According to r2SCAN meta-GGA, Rh₅Ag₂ (I4/mmm) has a unit cell volume (14 atoms) of 205.5 Å³.
According to DFT (PBEsol), orthorhombic barium bromide has a unit cell volume (Z = 4) of 397.1 Å³.